Computed values

According to r2SCAN, Al2FeMn (I4/mmm) has an energy above the hull (EAH) of 0.0 meV/atom, a cohesive energy of the solid of 4.06 eV per atom, a density of states at the Fermi energy of 0.47 per eV per atom, a bare Sommerfeld coefficient of 4.48 mJ/(mol K²) and a ρ of 5.11 g/cm³. As measured, V0.75Ti0.25 (alloy, bcc, Im-3m) has a Sommerfeld coefficient of 10.6 mJ/(mol K²) (normal state). According to PBEsol+DMFT, V3Ti (Cmcm) has an electronic specific-heat coefficient γ of 21.940 mJ/(mol K²). At the first-order quasi-harmonic phonons in HSE06 (with r2SCAN's k-mesh correction) level, Al3SmSrO7 (Cmm2) shows an orientationally averaged CLTE at T = 300 K calculated with HSE06 of 7.0 ppm/K, a mean α_L (HSE06, 300–1000 K) of 8.4 ppm/K, an average Grüneisen parameter at 300 K (HSE06) of 1.08, a HSE06 thermal pressure coefficient at 300 K of 2.39 MPa/K, a HSE06 bulk modulus (Reuss average) at 300 K of 112.2 GPa and a heat capacity at constant pressure at 300 K by HSE06 of 215 J/(mol K). According to r2SCAN, harmonic, at constant volume, D024 Al3Dy has a harmonic heat capacity at 298 K by r2SCAN of 90.8 J/(mol K). At the r2SCAN+rVV10 level, Ag2InAlTe4 (I-4) shows an isochoric molar heat capacity at 50 K of 97.6 J/(mol K), an isochoric molar heat capacity at 100 K of 151.2 J/(mol K), an isochoric molar heat capacity at 200 K of 183.2 J/(mol K), an isochoric molar heat capacity at 298 K of 191.2 J/(mol K), an isochoric molar heat capacity at 600 K of 197.6 J/(mol K) and an isochoric molar heat capacity at 1000 K of 198.4 J/(mol K). According to r2SCAN, Y2ScRh3 (Cmmm) has an energy above the hull (EAH) of 30 meV/atom, a cohesive energy of the solid of 5.68 eV per atom, a density of states at the Fermi energy of 0.38 per eV per atom, a bare Sommerfeld coefficient of 5.46 mJ/(mol K²) and a ρ of 7.82 g/cm³. Experimentally, Ba(ClO3)2 (phase not stated) has a standard entropy of 234 J/(mol K). According to r2SCAN, Ba(ClO3)2 (Fdd2) has a vibrational entropy at 50 K of 36.0 J/(mol K), a vibrational entropy at 100 K of 93.6 J/(mol K), a vibrational entropy at 200 K of 176.4 J/(mol K), a vibrational entropy at 298 K of 235.8 J/(mol K), a vibrational entropy at 600 K of 363.6 J/(mol K) and a vibrational entropy at 1000 K of 469.8 J/(mol K). At the r2SCAN level, Ga4Ba3Ge2 (C2/m) shows an energy above the hull (EAH) of 0.0 meV/atom, a cohesive energy of the solid of 3.45 eV per atom, a density of states at the Fermi energy of 0.39 per eV per atom, a bare Sommerfeld coefficient of 8.28 mJ/(mol K²) and a ρ of 5.48 g/cm³. At the r2SCAN level, Mg2TiRh3 (P4/mmm) shows an energy above the hull (EAH) of 24 meV/atom, a cohesive energy of the solid of 4.80 eV per atom, a density of states at the Fermi energy of 0.33 per eV per atom, a bare Sommerfeld coefficient of 4.62 mJ/(mol K²) and a ρ of 7.63 g/cm³. At the r2SCAN level, ScHfNi (Pnma) shows an energy above the hull (EAH) of 0.0 meV/atom, a cohesive energy of the solid of 5.38 eV per atom, a density of states at the Fermi energy of 0.58 per eV per atom, a bare Sommerfeld coefficient of 4.11 mJ/(mol K²), a ρ of 8.45 g/cm³ and a ΔE_f with SOC of -0.374 eV per atom. According to r2SCAN, RhNiYSi2 (I-4m2) has an energy above the hull (EAH) of 39 meV/atom, a cohesive energy of the solid of 5.70 eV per atom, a density of states at the Fermi energy of 0.45 per eV per atom, a bare Sommerfeld coefficient of 5.35 mJ/(mol K²) and a ρ of 6.55 g/cm³. According to PBEsol+DMFT, the (110) facet of PtCoIr2 (P4mm) (3.8 Å film) has an electronic specific-heat coefficient γ of 49.32 mJ/(mol K²).